Computed values

SCAN+rVV10 predicts that CoTa$_2$ [I4/mcm] has a reflectance at 589 nm of 60.06 %, a refractive index at 589 nm of 3.580, a k (589 nm) of 3.857, a refractive index at 193 nm of 1.769 and a k (193 nm) of 2.625.

DFT (PBEsol) predicts that FeMnZn$_2$Zr$_4$ [P4/mmm] (superlattice, 1/1 stacking) has a reflectance at 589 nm of 55.28 %, a refractive index at 589 nm of 3.360, a k (589 nm) of 3.324, a refractive index at 193 nm of 1.147 and a k (193 nm) of 2.182.

DFT-LDA gives Sc$_2$Zn [I4/mmm] a reflectance at 589 nm of 52.79 %, a refractive index at 589 nm of 2.481, a k (589 nm) of 2.983, a refractive index at 193 nm of 0.939 and a k (193 nm) of 2.498.

DFT (PBEsol) predicts that AgAlO$_2$ [R3m] has a reflectance at 589 nm of 15.21 %, a refractive index at 589 nm of 2.061, a k (589 nm) of 0.595, a refractive index at 193 nm of 1.752 and a k (193 nm) of 0.956.

r2SCAN meta-GGA gives ZrHf2Al4 [I4/mmm] (on the lattice of ZrTa2Al4) a reflectance at 589 nm of 51.86 %, a refractive index at 589 nm of 3.363, a k (589 nm) of 2.984, a refractive index at 193 nm of 1.873 and a k (193 nm) of 2.436.

r2SCAN meta-GGA gives VTi2Si3C6 [P3m1] a reflectance at 589 nm of 35.80 %, a refractive index at 589 nm of 3.816, a k (589 nm) of 0.764, a refractive index at 193 nm of 1.788 and a k (193 nm) of 1.816.

HSE06+BSE predicts that H$_2$LuO$_2$S$_2$Y [Pm] ((001)-plane biaxial strain: -1.2%) has a reflectance at 589 nm of 15.95 % and a refractive index at 589 nm of 2.330.

DFT (PBEsol) predicts that AgCu$_5$Ru$_2$ [P3m1] (ε_[0001] = +3%, uniaxial) has a reflectance at 589 nm of 68.38 %, a refractive index at 589 nm of 2.465, a k (589 nm) of 4.379, a refractive index at 193 nm of 0.995 and a k (193 nm) of 1.792.

r2SCAN meta-GGA gives C$_2$MoV$_2$ [Cmc2$_1$] a reflectance at 589 nm of 56.12 %, a refractive index at 589 nm of 3.281, a k (589 nm) of 3.403, a refractive index at 193 nm of 2.417 and a k (193 nm) of 2.502.

DFT (PBEsol) gives Au$_5$W [P$\bar{6}$2m] ((0001)-plane biaxial strain: +2.4%) a reflectance at 589 nm of 49.71 %, a refractive index at 589 nm of 3.838, a k (589 nm) of 2.668 and a k (193 nm) of 1.967.

r2SCAN meta-GGA gives CdHgOTe [I212121] (1 + 1 superlattice) a reflectance at 589 nm of 35.21 %, a refractive index at 589 nm of 3.098, a k (589 nm) of 1.528, a refractive index at 193 nm of 1.787 and a k (193 nm) of 1.824.